triclinic AlPS2Se2 in P1 / DFT-HSE06 (remark: without LO-TO splitting) / ω_max(Γ): 538 1/cm
orthorhombic SrPdIn2 in Cmcm / DFT-r2SCAN (remark: without LO-TO splitting) / ω_max(Γ): 153 1/cm
δ-AuSn, +3% uniaxial strain along [1-100] / DFT-r2SCAN (remark: doubtful: the k-mesh, or the interpolation on it, may be too coarse; without LO-TO splitting) / ω_max(Γ): 158 1/cm
tetragonal AgCd2AlTe4 in I-42m, +3% biaxial strain in the (001) plane, other dimensions held / DFT-r2SCAN (remark: without LO-TO splitting) / ω_max(Γ): 279 1/cm